Computed values

| Crystal | Symmetry | System | Functional | Result |
|---|---|---|---|---|
| ZrFeIrAl | F-43m, cubic | 600 K | r²SCAN | median free path (heat carriers) 24 nm; median speed (heat carriers) 2.9 km/s; median lifetime (heat carriers) 8.3 ps |
| RbMgBi | P4/nmm, tetragonal | - | r²SCAN+rVV10 shifted to the HSE06 gap | refractive index at long wavelengths 2.95; electronic permittivity 8.68; refractive index at 589 nm 3.55; birefringence at long wavelengths 0.143; birefringence at 589 nm 0.123; onset of direct absorption at 1 per μm 1.08 eV |
| sulvanite-type Cu<sub>3</sub>NbS<sub>4</sub> | - | Cu<sub>Nb</sub> | r²SCAN with HSE06 band edges | transition level above valence band (-1/-2) 2.22 eV; transition level below conduction band (-1/-2) 0.41 eV |
| Ni<sub>5</sub>Sb | Cmmm, orthorhombic | - | r²SCAN | states at Fermi level with spin-orbit coupling 1.16 per eV per atom |